DFT results

PSe (C2/m, No. 12) by r2SCAN+rVV10 => electron effective mass mn* (density of states) 0.44 m₀, Nc at 300 K 7.3e+18 cm⁻³, spacing of the two lowest CBs 0.51 eV, hole effective mass 0.74 m₀, m*_DOS,h 1.2 m₀, effective density of states for holes at T = 300 K 3.3e+19 cm⁻³
RaNi3V2O8(OH)2 (R-3m, No. 166) by r2SCAN+U => electron effective mass mn* (density of states) 8.6 m₀, Nc at 300 K 6.3e+20 cm⁻³, energy separation to the next conduction band of the same spin 0.00 eV, hole effective mass 7.6 m₀, m*_DOS,h 9.1 m₀, effective density of states for holes at T = 300 K 6.9e+20 cm⁻³
AcZnTaO5 (C2/c, No. 15) by r2SCAN meta-GGA => electron effective mass mn* (density of states) 1.3 m₀, Nc at 300 K 3.6e+19 cm⁻³, spacing of the two lowest CBs 0.07 eV, hole effective mass 1.1 m₀, m*_DOS,h 1.3 m₀, effective density of states for holes at T = 300 K 3.9e+19 cm⁻³
Cu2Mg2(PO4)2(OH)2·5H2O (C2/c, No. 15) by r2SCAN+rVV10 => electron effective mass mn* (density of states) 18 m₀, Nc at 300 K 1.9e+21 cm⁻³, energy separation to the next conduction band of the same spin 0.12 eV, hole effective mass 26 m₀, in-plane hole effective mass 18 m₀, m*_DOS,h 13 m₀
Ce2(CN2)NCl (Cmmm, No. 65) by r2SCAN meta-GGA => electron effective mass mn* (density of states) 2.7 m₀, Nc at 300 K 1.1e+20 cm⁻³, energy separation to the next conduction band of the same spin 0.11 eV, exchange splitting between the conduction band minima of the two spin channels 0.11 eV, hole effective mass 32 m₀, m*_DOS,h 8.3 m₀
Rb2Na4Co2O5 (P42/mnm, No. 136) by r2SCAN+U => electron effective mass mn* (density of states) 0.64 m₀, Nc at 300 K 1.3e+19 cm⁻³, energy separation to the next conduction band of the same spin 0.44 eV, m*_DOS,h 27 m₀, effective density of states for holes at T = 300 K 3.5e+21 cm⁻³, ΔE to next VB (same spin) 0.00 eV
C2H7NO3S (P21/c, No. 14) by r2SCAN+rVV10 => electron effective mass mn* (density of states) 1.2 m₀, Nc at 300 K 3.4e+19 cm⁻³, spacing of the two lowest CBs 0.18 eV, hole effective mass 17 m₀, m*_DOS,h 20 m₀, effective density of states for holes at T = 300 K 2.2e+21 cm⁻³
Ca3Rh2H12 (P-3m1, No. 164) by r2SCAN meta-GGA => electron effective mass mn* (density of states) 3.0 m₀, Nc at 300 K 1.3e+20 cm⁻³, spacing of the two lowest CBs 0.82 eV, hole effective mass 1.1 m₀, m*_DOS,h 2.1 m₀, effective density of states for holes at T = 300 K 7.9e+19 cm⁻³
Gd2VO4(AsO4) (I-4m2, No. 119) by r2SCAN meta-GGA => electron effective mass mn* (density of states) 1.5 m₀, Nc at 300 K 4.8e+19 cm⁻³, energy separation to the next conduction band of the same spin 0.22 eV, exchange splitting between the conduction band minima of the two spin channels 0.07 eV, hole effective mass 4.1 m₀, m*_DOS,h 7.8 m₀
Cs3PmV2O8 (P-3m1, No. 164) by r2SCAN meta-GGA => electron effective mass mn* (density of states) 2.1 m₀, Nc at 300 K 7.6e+19 cm⁻³, spacing of the two lowest CBs 0.00 eV, hole effective mass 5.8 m₀, m*_DOS,h 17 m₀, effective density of states for holes at T = 300 K 1.7e+21 cm⁻³
Ga2Te2Se (Cc) by r2SCAN+rVV10 => electron effective mass mn* (density of states) 0.50 m₀, Nc at 300 K 8.9e+18 cm⁻³, spacing of the two lowest CBs 0.19 eV, hole effective mass 0.83 m₀, m*_DOS,h 1.1 m₀, effective density of states for holes at T = 300 K 2.9e+19 cm⁻³
SrPd(PO4)2 (C2/c, No. 15) by r2SCAN meta-GGA => electron effective mass mn* (density of states) 5.4 m₀, Nc at 300 K 3.1e+20 cm⁻³, spacing of the two lowest CBs 0.00 eV, hole effective mass 4.2 m₀, m*_DOS,h 6.9 m₀, effective density of states for holes at T = 300 K 4.6e+20 cm⁻³
Rb2TlSbO4 (I-4, No. 82) by r2SCAN meta-GGA => electron effective mass mn* (density of states) 5.0 m₀, Nc at 300 K 2.8e+20 cm⁻³, spacing of the two lowest CBs 0.59 eV, hole effective mass 4.3 m₀, m*_DOS,h 3.5 m₀, effective density of states for holes at T = 300 K 1.7e+20 cm⁻³
Mg2PaNpO8 (Cmmm, No. 65) by r2SCAN meta-GGA => electron effective mass mn* (density of states) 23 m₀, Nc at 300 K 2.8e+21 cm⁻³, spacing of the two lowest CBs 0.54 eV, hole effective mass 1.5 m₀, m*_DOS,h 6.4 m₀, effective density of states for holes at T = 300 K 4e+20 cm⁻³
NaBa2Cu3O6 (Fmmm, No. 69) by r2SCAN meta-GGA => electron effective mass mn* (density of states) 3.3 m₀, Nc at 300 K 1.5e+20 cm⁻³, energy separation to the next conduction band of the same spin 0.11 eV, hole effective mass 33 m₀, m*_DOS,h 18 m₀, effective density of states for holes at T = 300 K 2e+21 cm⁻³
K2IrF6 (P-3m1) by r2SCAN meta-GGA => electron effective mass mn* (density of states) 18 m₀, Nc at 300 K 1.9e+21 cm⁻³, energy separation to the next conduction band of the same spin 2.63 eV, hole effective mass 17 m₀, m*_DOS,h 17 m₀, effective density of states for holes at T = 300 K 1.8e+21 cm⁻³